With r2SCAN, we obtain for YIr2Ge4 [Pnma] a ρ × λ (worst axis) of 79.4 ×10⁻¹⁶ Ω m².

Calculations on amorphous Si–Zr–O–N (30.6 at.% Si, 5.8 at.% Zr, 45.2 at.% O and 18.4 at.% N) with r2SCAN+rVV10 (remark: a learned potential made the glass) yield a cv (harmonic, 500 K) of 0.836 kJ/(kg K) and a cv (harmonic, 600 K) of 0.890 kJ/(kg K).

Calculations on Ba2ZnNbO6 [#225] with r2SCAN yield a Ba 5d partial density of states at the Fermi level per eV per Ba atom of 0.026, a Zn 3d partial density of states at the Fermi level per eV per Zn atom of 0.22, a Nb 4d partial density of states at the Fermi level per eV per Nb atom of 0.023 and an O 2p partial density of states at the Fermi level per eV per O atom of 0.73.

Calculations on RbHgInF6 [#149] (on the lattice of RbHgScF6) with r2SCAN yield a wavenumber of the lowest-lying optical phonon at the Brillouin zone centre (negative if imaginary) of 34.32 cm-1, an average high-frequency dielectric constant of 2.140, a mean long-wavelength refractive index of 1.463 and a refractive index difference ne − no of -0.090.